HfZr2MoC4 (space group R3m) by r2SCAN meta-GGA → unit cell volume (hexagonal axes, 24 atoms) 291.4 Å³, volume per atom 12.14 Å³
triclinic SiO2 (silica) (space group P1) by DFT (PBEsol) → cell volume (Z = 4) 208.6 Å³
monoclinic Ba2SiTe4 (space group P2_1) by r2SCAN meta-GGA → unit cell volume 537.3 Å³, number of formula units Z 2, volume per atom 38.38 Å³
hexagonal Xe (xenon) (space group P6_3/mmc) by DFT-LDA → volume of the conventional unit cell 98.57 Å³, number of atoms in the cell 2